First-principles data

Within r2SCAN meta-GGA, Ca2Rh4Ga3Sn (space group P-4m2) is found to have an imaginary dielectric function ε_2 (interband only) at 0.5 eV of 88, an imaginary dielectric function ε_2 (interband only) at 0.75 eV of 49, an imaginary dielectric function ε_2 (interband only) at 1 eV of 33, an imaginary dielectric function ε_2 (interband only) at 1.25 eV of 29, an imaginary dielectric function ε_2 (interband only) at 1.5 eV of 24 and an imaginary dielectric function ε_2 (interband only) at 2 eV of 17.
rhombohedral Y2Ir3Al (space group R-3m) was studied in r2SCAN meta-GGA, where its imaginary dielectric function ε_2 (interband only) at 3 eV equals 16 and its imaginary dielectric function ε_2 (interband only) at 5 eV equals 7.5.
Within r2SCAN meta-GGA, cubic DyRh3B (space group Pm-3m) is found to have an imaginary dielectric function ε_2 (interband only) at 0.5 eV of 18, an imaginary dielectric function ε_2 (interband only) at 0.75 eV of 13, an imaginary dielectric function ε_2 (interband only) at 1 eV of 11, an imaginary dielectric function ε_2 (interband only) at 1.25 eV of 17, an imaginary dielectric function ε_2 (interband only) at 1.5 eV of 16 and an imaginary dielectric function ε_2 (interband only) at 2 eV of 27.
tetragonal Ba4SrAu5 (space group P4/mmm) was studied in r2SCAN meta-GGA, where its imaginary dielectric function ε_2 (interband only) at 3 eV equals 3.0 and its imaginary dielectric function ε_2 (interband only) at 5 eV equals 5.7.
Within r2SCAN meta-GGA, Rh8Pd (space group I4/mmm) is found to have an imaginary dielectric function ε_2 (interband only) at 0.5 eV of 165, an imaginary dielectric function ε_2 (interband only) at 0.75 eV of 92, an imaginary dielectric function ε_2 (interband only) at 1 eV of 68, an imaginary dielectric function ε_2 (interband only) at 1.25 eV of 56, an imaginary dielectric function ε_2 (interband only) at 1.5 eV of 46 and an imaginary dielectric function ε_2 (interband only) at 2 eV of 28.
Within r2SCAN meta-GGA, MgAg6Ga4 (space group P-6m2) is found to have an imaginary dielectric function ε_2 (interband only) at 3 eV of 11 and an imaginary dielectric function ε_2 (interband only) at 5 eV of 3.7.
Within r2SCAN meta-GGA, tetragonal HfTiZnIn (space group P4mm) is found to have an imaginary dielectric function ε_2 (interband only) at 3 eV of 12 and an imaginary dielectric function ε_2 (interband only) at 5 eV of 12.
Within r2SCAN+rVV10, orthorhombic Y4RuSe2 (space group Cmcm) is found to have an imaginary dielectric function ε_2 (interband only) at 3 eV of 8.2 and an imaginary dielectric function ε_2 (interband only) at 5 eV of 7.6.
tetragonal Y4IrAu3 (space group P4/mmm) was studied in r2SCAN meta-GGA, where its imaginary dielectric function ε_2 (interband only) at 3 eV equals 7.7 and its imaginary dielectric function ε_2 (interband only) at 5 eV equals 8.4.
Within r2SCAN meta-GGA, orthorhombic La2Pt3 (space group Cmce) is found to have an imaginary dielectric function ε_2 (interband only) at 0.5 eV of 66, an imaginary dielectric function ε_2 (interband only) at 0.75 eV of 52, an imaginary dielectric function ε_2 (interband only) at 1 eV of 37, an imaginary dielectric function ε_2 (interband only) at 1.25 eV of 24, an imaginary dielectric function ε_2 (interband only) at 1.5 eV of 19 and an imaginary dielectric function ε_2 (interband only) at 2 eV of 16.
Sr4Mg3Zn2 (space group C2/m) was studied in r2SCAN meta-GGA, where its imaginary dielectric function ε_2 (interband only) at 3 eV equals 5.0 and its imaginary dielectric function ε_2 (interband only) at 5 eV equals 2.0.
Within r2SCAN meta-GGA, Ca2AuGe (space group P4/mmm) is found to have an imaginary dielectric function ε_2 (interband only) at 3 eV of 6.2 and an imaginary dielectric function ε_2 (interband only) at 5 eV of 4.5.